The (2 0 1) surface plane of orthorhombic Mn4N3 (Cmmm) was studied in r²SCAN (remark: on (201), next to Mn), where its r2SCAN energy of NH3 fragments coadsorbed on neighboring sites equals 0.13 eV.